Simulation summary

| crystal | symmetry | functional | crystal density [g/cc] | formation energy with respect to competing phases [meV per atom] | atomization energy per atom [eV/atom] | density of states at the Fermi level [per eV per atom] |
|---|---|---|---|---|---|---|
| Ti2Os2Ir2ZnSi | R-3m | r²SCAN | 14.36 | 9 | 6.46 | 0.01 |